DFT results

crystal  symmetry  case  theory  remark  result  experimental value
BaAg2Ga  No. 194  -  r²SCAN  -  T_vis of a 10 nm film 46 %; width of the hyperbolic frequency range 0.00 eV; ⟨ε2^inter⟩ (800–2500 nm) 25  -
Au4Ga2Sn  No. 65  -  r²SCAN  -  optical reflectivity R at 450 nm 73 %; optical reflectivity R at 550 nm 74 %; optical reflectivity R at 633 nm 79 %; optical reflectivity R at 650 nm 79 %  -
ScGe contact to GaAs(100)  -  -  r2SCAN with HSE06 band edges  this method failed its lab check  ΦBn 0.59 eV; ΦBp 0.64 eV  -
LaPt2Al9  No. 141  -  r²SCAN  -  C11 188 GPa; C12 94.7 GPa; C13 76.9 GPa; C33 148 GPa; C44 55.8 GPa; C66 84.0 GPa  -
NiTi2O5  No. 63  -  r2SCAN+U  -  ΔHf -2.8 eV/atom  -
YAu3  Pmmn  -  r²SCAN  -  C11 164 GPa; C12 80.4 GPa; C13 92.6 GPa; C22 127 GPa; C23 104 GPa; C33 184 GPa  -
Ta3Pt2N  P4132  -  r²SCAN  -  volume-normalized absorption cross section of a small nanosphere in water (400–700 nm) 13 μm²/μm³; volume-normalized absorption cross section of a small nanosphere in water (700–1350 nm) 4.9 μm²/μm³  -
Pb2HgO2Cl2  No. 12  -  r2SCAN+rVV10  -  bulk modulus K 41 GPa  -
VCo2Pd  No. 166  -  r²SCAN  -  mean V Bader volume 9.6 Å3; mean Co Bader volume 12.2 Å3; mean Pd Bader volume 15.3 Å3  -
CuMn2(PO4)2  P-1  -  r2SCAN+U  -  bulk modulus K 88 GPa  -
Na2Se3  Pnma  P on Se's site, site 4c at 0.38 0.25 0.2  r2SCAN with HSE06 band edges  -  charge-state transition level (0/1+) referenced to the VBM 0.25 eV; charge-state transition level (0/1+) under the CBM 1.14 eV; charge-state transition level (1-/0) referenced to the VBM 1.25 eV; charge-state transition level (1-/0) under the CBM 0.15 eV  -
SrBPO5  P3121  -  r²SCAN  -  centre wavenumber of the strongest Raman band 959 cm^-1; percent of the area under the Raman spectrum due to the strongest band 14; scattering efficiency of the strongest Raman line 16 ×10⁻⁹ per cm per sr; summed Raman efficiency ΣS_i (all peaks) 110 ×10⁻⁹ per cm per sr; ⟨ε∞⟩ 2.72  -
Zr5In  No. 65  -  r²SCAN  -  ΔHf -0.2 eV/atom  -
LaIrSi3  I4mm  -  r²SCAN  -  calculated bandgap energy 0.0 eV  band gap = 0 eV (a metal, no gap)
SrLa4ON4  No. 87  CB electrons  HSE06 + spin-orbit coupling  -  peak thermoelectric power factor per relaxation time at 300 K 10 ×10¹⁰ W/(m K² s); peak thermoelectric power factor per relaxation time at 600 K 30 ×10¹⁰ W/(m K² s); peak thermoelectric power factor per relaxation time at 900 K 51 ×10¹⁰ W/(m K² s)  -
CsLiSO3·2H2O  No. 8  -  r²SCAN  -  principal component of the electric field gradient at the cesium site 7.92 ×10²¹ V/m²; EFG asymmetry parameter η at the Cs site 0.10; magnitude of the Cs quadrupole coupling constant 0.657 MHz; frequency of the uppermost Cs NQR line 0.141 MHz; principal component of the electric field gradient at the lithium site 0.064 ×10²¹ V/m²; EFG asymmetry parameter η at the Li site 0.27  -